DFT results

crystal & symmetry & method & result \\
\hline
P6/mmm YB2(11-20) on Cc Cu2SiSe3(010) & - & r2SCAN+rVV10 & minimum interfacial distance 1.89 Å; interfacial dipole -1.46 eV \\
hexagonal SrAg₅(0001) on a hexagonal WS₂(0001) substrate & - & r2SCAN+rVV10 & minimum interfacial distance 2.66 Å; interfacial dipole -0.0313 eV \\
TlMnScBr6 & P-31c & r2SCAN+U+rVV10 & energy above hull (E_hull) 34 meV per atom; density 4.48 g cm⁻³; formation energy per atom including spin-orbit coupling -1.456 eV per atom \\
tetragonal Y₂MnZn₄Ga₃ intermetallic & P4̄m2 & r2SCAN meta-GGA & magnetization M 0.40 μB per atom \\